DFT results

With r²SCAN, we obtain for Pb₂Ba₅Te₄ (space group No. 166) a total magnetic moment per formula unit of 0.00 μB.
Calculations on BiMnO₅As (space group No. 2) with r2SCAN+U yield a net magnetic moment of 0.00 μB/formula unit.
Calculations on Si₂As₄Se (space group No. 62) with HSE06+D3 yield a magnetic moment per formula unit of 0.00 μB.
With PBE, we obtain for CrMnB4 (space group P-6m2) a total spin moment of 0.00 μB/formula unit.
Calculations on NdKF₄ (space group No. 174) with r²SCAN (remark: 4f moments left out) yield a magnetic moment per formula unit of 0.00 μB.
Calculations on Pt₃Pd₂Fe₄ (space group No. 42) with PBEsol (remark: another spin order may be lower) yield a total spin moment of 12.98 μB/formula unit.
Calculations on ZrFeCl₆ (space group No. 15) with r2SCAN+U+rVV10 (remark: the magnetic order is undecided) yield a magnetic moment of 0.00 μB/formula unit.
Calculations on La2RuAlO6 (space group R-3) with r2SCAN+D3(BJ)-ATM (remark: other calculations of this phase find no net moment) yield a total magnetic moment of 1.0 μB per formula unit.
With r²SCAN, we obtain for BiNiLa₃ (space group No. 62) (remark: the magnetic order is undecided) a net magnetic moment of 0.97 μB/formula unit.
Calculations on VBiPbO₅ (space group No. 12) with r²SCAN yield a total spin moment of 0.00 μB per formula unit.
Calculations on MnFe5GeGa (space group Amm2) with r²SCAN (remark: another spin order may be lower) yield a net magnetic moment of 14.30 μB per formula unit.
With PBE, we obtain for SnPdNd (space group No. 189) (remark: 4f moments left out) a net magnetic moment of 0.00 μB per formula unit.
With PBEsol, we obtain for ZrWCoSi2 (space group I-4m2) (remark: another spin order may be lower) a total magnetic moment of 1.14 μB per formula unit.
With r²SCAN, we obtain for Heusler GaVFe₂ a total magnetic moment of 0.00 μB/formula unit.
With PBE, we obtain for AlZn₂Fe₂₀C₆ (space group No. 225) (remark: another spin order may be lower) a net moment per formula unit of 37.67 μB.
With HSE06+D3, we obtain for GaHgBaLiPo₄ (space group No. 82) a net magnetic moment of 0.00 μB per formula unit.
With r²SCAN, we obtain for V₄MnSe₈ (space group No. 216) a total spin moment per formula unit of 11.00 μB.
With r²SCAN, we obtain for Ni₄ScSi (space group No. 194) a total magnetic moment of 0.00 μB/formula unit.
With r²SCAN, we obtain for CePd2Al5 (space group Immm) a net magnetic moment per f.u. of 0.00 Bohr magnetons.
With r²SCAN, we obtain for Ag₃Sb₄F₂₄ (space group No. 220) a magnetic moment of 1.00 μB/formula unit.
Calculations on GaRh₂Ge₂ (space group No. 164) with r²SCAN yield a total spin moment of 0.00 μB/formula unit.
With PBEsol, we obtain for MoF3 (space group R-3c) (remark: not the ground state) a total magnetic moment of 3.0 μB per formula unit.
With r²SCAN, we obtain for Pt₂Mo (space group No. 71) a magnetic moment of 0.00 μB/formula unit.
Calculations on triclinic IrTe2 (space group P-1) with r2SCAN+rVV10 yield a net magnetic moment of 0.00 μB per formula unit.